| compound | space group | theory | remark | result |
|---|---|---|---|---|
| InAl₂As₃ | #9 | a search for surface states (r2SCAN) | may differ on a face or cut of like energy | surface band gap (semilocal DFT) 1.42 eV |
| CoFe₃PtNi | #6 | vdW-DF2 | - | theoretical E_g 0.00 eV |
| ZrMnNi₄ | #216 | r2SCAN | - | C_abs/V of a small sphere in water (400–700 nm) 16 μm²/μm³; C_abs/V of a small sphere in water (700–1350 nm) 2.9 μm²/μm³ |
| P3̄m1 Sm₂O₂S(0001) on top of P6₃/mmc MoSe₂(0001) | - | r2SCAN+rVV10 | - | ideal work of separation (W_sep) 0.366 J/m^2; d_min (film–substrate) 3.10 Å; interfacial dipole energy -0.105 eV |
| Rb2AuBr3Cl | Amm2 | LDA | doubtful: it includes the strain energy of another functional's geometry | E_f -1.33 eV atom⁻¹ |
| Fe₃Co | #12 | r2SCAN | - | modulus of rigidity (G) 99.9 GPa; modulus of elasticity 256 GPa; Poisson's ratio 0.28; mass per unit volume 8.20 g/cm^3; elastic anisotropy (universal index) 0.48 |
| ThPaNi₂As₂ | #164 | r2SCAN | - | Im ε_inter at ħω = 3 eV 14; Im ε_inter at ħω = 5 eV 9.0 |
| WMnFeGa | F-43m | MACE-MPA-0 (machine-learned potential) | - | cell volume per atom 13.1 Å³ per atom |